BaPd5Ga3 [Cmcm] | DFT (r2SCAN) | nearest neighbours (Pd–Ga): 2.44 Å | nearest neighbours (Ba–Ga): 3.48 Å
Zr5Ga2Sb [No. 140] | DFT (r2SCAN) | mean interband ε2 from 800 to 2500 nm: 33
Zr2Si [I4/mcm] | AM05 | lowest optical phonon at the zone centre (negative if imaginary): 151.8 cm⁻¹
C11H19NO5 [No. 4] | r2SCAN+rVV10 shifted to the HSE06 gap | refractive index at 589 nm (at 23° from c): 1.58 | refractive index at 589 nm (along b): 1.59 | refractive index at 589 nm (at 22° from a): 1.59
Sr3CoScO6 [No. 167] | hybrid DFT (HSE06) | computed least direct gap: 4.62 eV | computed band gap with spin-orbit coupling: 4.59 eV
K2NiF4-type dicalcium silicate, oxygen self-interstitial | DD-RSH-CAM | transition level above valence band (+1/0): 1.10 eV | transition level below conduction band (+1/0): 6.82 eV | transition level above valence band (0/-1): 4.40 eV | transition level below conduction band (0/-1): 3.52 eV | transition level above valence band (-1/-2): 4.42 eV | transition level below conduction band (-1/-2): 3.50 eV
Pd2PtAu6 [No. 12] | DFT (r2SCAN) | interband ε2 (0.5 eV): 54 | interband ε2 (0.75 eV): 33 | interband ε2 (1 eV): 27 | interband ε2 (1.25 eV): 25 | interband ε2 (1.5 eV): 22 | interband ε2 (2 eV): 16
Mn2Fe2In3Ga [No. 69] | MS-PBEl (remark: not the ground state; doubtful: it includes the strain energy of another functional's geometry) | energy of mixing from MnFeGa2 and MnFeIn2 in the P4/mmm structure: 46.26 meV/atom
La2Ir3Sb4 [No. 62], (100) facet, outermost layer a half layer of La, subsurface Sb | DFT (r2SCAN) | tensile surface stress averaged over directions: 1.7 N/m
C15 YFe2 | DFT (PBEsol) | phonon-limited resistivity at 300 K along the best direction: 26.31 μΩ cm | mean spin polarisation of a current that phonons alone scatter: 0.00 % | size of the mean spin polarisation of a current that phonons alone scatter: 0.00 % | largest spin polarisation along any direction of a current that phonons alone scatter: 0.00 %
MgZrSn [No. 129] | DFT (r2SCAN) | interband ε2 (3 eV): 12 | interband ε2 (5 eV): 11
LiSr4SiS4 [No. 50], (001) facet | DFT (r2SCAN) | surface energy: 0.32 J/m2
aluminum monoselenide [No. 186], at 600 K | r2SCAN+rVV10 | lattice thermal conductivity: 11 W/(m K) | isotopically pure lattice thermal conductivity: 12 W/(m K) | lattice thermal conductivity in 100 nm grains: 6.8 W/(m K) | lattice thermal diffusivity: 6.7 mm²/s | isochoric heat capacity: 1.61 MJ/(m³ K) | heat capacity weighted anharmonic linewidth percent of frequency: 1.5
LaYbSe3 [Cmcm] | r2SCAN+rVV10 | colour CIELAB (L*): 55 | colour CIELAB (a*): 0.00 | colour CIELAB (b*): -2 | colour CIELAB (C*): 2
RbSO2Br [No. 59] | hybrid DFT (HSE06) | computed band gap: 2.71 eV
Ag3Ga2Sn [No. 63] | DFT (r2SCAN) | nearest neighbours (Ag–Ga): 2.72 Å | nearest neighbours (Ag–Ag): 2.78 Å | nearest neighbours (Ag–Sn): 2.87 Å
TiVAl4 [P4/nmm] | DFT (r2SCAN) | volume: 15.0 Å³/atom
a-Tm0.9Y0.1O1.5 in contact with GaN | r2SCAN with hybrid band edges (remark: a learned potential made the glass; 4f levels left out) | hole barrier: 1.212 eV
RaSrO2 [R-3m] | DFT (r2SCAN) | electron density of states mass: 1.2 m_e | effective density of conduction states at 300 K: 3.4e+19 per cm³ | distance to the next conduction band: 3.18 eV | hole mass: 2.2 m_e | hole density of states mass: 7.0 m_e | effective density of valence states at 300 K: 4.6e+20 per cm³
Rh3Pt [No. 221] | DFT (r2SCAN) | unscreened plasma energy of free electrons: 9.47 eV | lowest plasmon: 8.67 eV | plasmonic quality −ε1/ε2 at 633 nm: 1.1 | sunlight absorbed by an opaque piece: 17 % | daylight through a 10 nm film: 11 % | mean interband ε2 from 800 to 2500 nm: 57
bismuth titanate [No. 9] | DFT (r2SCAN) | elastic constant (C44): 36.2 GPa | elastic constant (C55): 65.9 GPa | elastic constant (C66): 52.5 GPa | elastic constant (C15): 8.3 GPa | elastic constant (C25): 7.0 GPa | elastic constant (C35): 6.5 GPa
YPd2F8 [C2/m] | DFT (r2SCAN) (remark: metallic, and in good metals electrons carry most of the heat) | bulk over shear modulus: 2.39 | longitudinal sound speed: 3.68 km/s | transverse sound speed: 1.91 km/s | mean sound speed: 2.13 km/s | Debye temperature: 261 K | minimum lattice thermal conductivity: 0.70 W/(m K)
MoPt3 [No. 139] | DFT (r2SCAN) | sizes of spin moments (with spin-orbit coupling, Mo): 0.42 μB | net spin moment (with spin-orbit coupling): 0.49 μB per formula unit
AlSiAsSe [No. 156] | r2SCAN+rVV10 | bulk over shear modulus: 1.64 | longitudinal sound speed: 4.09 km/s | transverse sound speed: 2.37 km/s | mean sound speed: 2.63 km/s | Debye temperature: 271 K | minimum lattice thermal conductivity: 0.59 W/(m K)
GdHoCu2O2S2 [No. 99] | DFT (r2SCAN) | electron mass (in the ab plane): 0.32 m_e | electron mass (along c): 0.58 m_e
Cr2PdPt5 [No. 55] | DFT (r2SCAN) | states at Fermi level with spin-orbit coupling: 1.20 per eV per atom
Am6ReO12 [No. 148] | DFT (r2SCAN) | formation energy: -2.98 eV/atom
β-silver bismuth selenide | r2SCAN shifted to the HSE06 gap | computed onset above band gap: 0.68 eV | onset of direct absorption at 10 per μm: 1.83 eV | direct absorption at 589 nm: 23 per μm | efficiency of an ideal solar cell 0.5 μm thick by direct absorption: 11.8 %
Mg4Ni [No. 87] | DFT (r2SCAN) | colour CIELAB (L*): 89 | colour CIELAB (a*): -2 | colour CIELAB (b*): -2 | colour CIELAB (C*): 3
AlTa4S8 [No. 194] | DFT (r2SCAN) | shear modulus: 64.7 GPa | Young's modulus: 158 GPa | Poisson ratio: 0.22 | density: 7.20 g/cm³ | hydrostatic bulk modulus: 91.3 GPa | universal anisotropy index: 0.41
Fe2VSe4 [No. 8] | DFT (r2SCAN) | mean Bader basin volume (Fe): 11.1 Å³ | mean Bader basin volume (V): 10.6 Å³ | mean Bader basin volume (Se): 25.5 Å³
wurtzite zinc oxide [No. 186], gallium–lithium defect pair (Ga_Zn–Li_Zn) | hybrid DFT (HSE06) (remark: shallow levels aren't counted) | only stable charge: 0 e